At the r2SCAN+rVV10 and r2SCAN level, monoclinic ordered AgTe₀.₅Se₀.₅S [Cc, #9] shows an elastic stiffness constant C44 of 10.9 GPa, an elastic stiffness constant C55 of 9.4 GPa, an elastic stiffness constant C66 of 15.0 GPa, an elastic stiffness constant C15 of 2.5 GPa, an elastic stiffness constant C25 of 9.3 GPa and an elastic stiffness constant C35 of 9.9 GPa. At the r2SCAN+rVV10 level, triclinic NaLaP₂Se₆ [P1̄, #2] shows a magnitude of the La quadrupole coupling constant of 15.4 MHz and a highest La NQR frequency of 3.04 MHz. At the r2SCAN+rVV10 level, orthorhombic BaCuInSe₃ [Cmcm, #63] (T/K = 300) shows a κL along a in a single 100 nm grain of 1.5 W/(m·K), a lattice contribution to the thermal conductivity along b within one grain of size 100 nm of 0.65 W/(m·K) and a κL ∥ c (within one 100 nm grain) of 0.77 W/(m·K). At the PBE0 level, wurtzite CdO [P6₃mc, #186] (uniaxial [11̄00] strain of +2%, laterally clamped) shows a theoretical lowest direct bandgap of 1.740 eV. As measured, unstrained CdO (Fm-3m) has a smallest direct gap of 2.35 eV (295 K). At the DFT (r2SCAN) level, La2AgIrO6 [R-3] shows an in-plane (ab) hole effective mass of 10 m_0 and an effective mass of holes in the c direction of 5.0 m_0. According to DFT (r2SCAN), KHg(SCN)3 [P21/m] has an elastic stiffness constant C44 of 2.7 GPa, an elastic stiffness constant C55 of 5.3 GPa, an elastic stiffness constant C66 of 5.2 GPa, an elastic stiffness constant C15 of 1.7 GPa, an elastic stiffness constant C25 of 0.0 GPa and an elastic stiffness constant C35 of -3.3 GPa. At the DFT (r2SCAN) level, orthorhombic Ta₂WMo₂Si₃ [Ibam, #72] shows a Fermi-level DOS including spin-orbit effects of 0.42 per eV per atom. According to DFT (r2SCAN), CaHf(BO3)2 [R-3] has a principal EFG component Vzz at the Ca site of -1.30 ×10²¹ V/m², an EFG asymmetry parameter η at the Ca site of 0.00, a magnitude of the Ca quadrupole coupling constant of 1.28 MHz, a highest Ca NQR frequency of 0.275 MHz, a principal EFG component Vzz at the Hf site of -7.27 ×10²¹ V/m² and an EFG asymmetry parameter η at the Hf site of 0.00. According to DFT (r2SCAN), Ba2Cu3ZnGe4 [P-4m2] has a Ba 5d partial density of states at the Fermi level per eV per Ba atom of 0.39, a Cu 3d partial density of states at the Fermi level per eV per Cu atom of 0.17, a Zn 3d partial density of states at the Fermi level per eV per Zn atom of 0.017, a Ge 4s partial density of states at the Fermi level per eV per Ge atom of 0.041 and a Ge 4p partial density of states at the Fermi level per eV per Ge atom of 0.57. According to PBEsol+DMFT at 600 K with U = 6.6 eV, J = 0.7 eV and a fixed double counting, paramagnetic, ScFe6Ga6 [Immm] (u: 6.6, j: 0.7, double counting: fixed, bands: pbesol, kelvin: 600) has a PM-state E_gap (DMFT) of 0.0 eV, a m*/m_DFT from DMFT of 3.15, a γ_DMFT per f.u. of 203.6 mJ/(mol K²), a largest dynamically screened local magnetic moment along a single axis in the paramagnetic phase (DMFT) of 1.33 μ_B and a largest equal-time local moment ⟨m_z²⟩^(1/2) from dynamical mean-field theory (DMFT) of 2.08 μ_B. According to r2SCAN+rVV10, Ag₂F(011̄1) (P3̄m1)/CaMg₂Sb₂(0001) (P3̄m1) has a shortest nearest-neighbor distance across the interface of 1.88 Å and an interface dipole barrier of 0.91 eV. At the DFT (r2SCAN) level, Y2AgSi2 [P4/mbm] (remark: metallic, and in good metals electrons carry most of the heat) shows a Pugh's ratio B/G of 1.60, a compressional wave velocity of 5.44 km/s, a transverse sound velocity of 3.18 km/s, a mean sound velocity vm of 3.52 km/s, a T_Debye of 381 K and a minimum phonon thermal conductivity of 0.87 W/(m·K). According to hybrid DFT (HSE06), orthorhombic PbZrO₄ [Cmmm, #65] has a theoretical smallest direct gap of 2.52 eV and a theoretical Eg (with SOC) of 2.55 eV. At the r2SCAN with spin–orbit coupling level, monoclinic C₁₈H₆Ag₂N₁₄ [P2₁/c, #14] shows a SOC-induced valence-band spin splitting of 0.00 meV, a linear-in-k valence-band spin-splitting parameter of 0.00 eV Å, a conduction-band spin splitting of 0.00 meV and a spin-splitting parameter α of the conduction band of 0.00 eV Å. According to DFT (r2SCAN), trigonal K₃LiCu₂F₉ [P3̄m1, #164] has a magnitude of the Cu quadrupole coupling constant of 72.1 MHz and a highest Cu NQR frequency of 36.0 MHz. According to r2SCAN+rVV10, tetragonal CdAs₂ [P4₁2₁2, #92] (T/K = 300) has a frequency at which the normalised accumulated lattice thermal conductivity for 100 nm crystallites reaches 50% of 36 cm-1 and a frequency at which the normalised accumulated lattice thermal conductivity for 100 nm crystallites reaches 90% of 100 cm-1.